Calculated properties

Ba2CaBi2 in Cmc21, Ba on Ca's site, in the growth that favours it most | r²SCAN+rVV10 with HSE06 band edges | formation energy ΔEf with the Fermi level at the center of the bandgap 0.67 eV
orthorhombic NiO5Ti2 in Cmcm, orthorhombic, (001) slab, 4.9 Å film | r²SCAN+rVV10 | largest on-site spin moment 1.663 μB